At the r²SCAN level, Pd9NbZr2 (P4/mmm, no. 123) shows a cell volume V of 189.6 Å³, a number of atoms in the cell of 12 and a volume per atom of 15.80 Å³.
At the r²SCAN level, Ta2ScC3 (Immm, no. 71) shows a unit cell volume (12 atoms) of 136.6 Å³.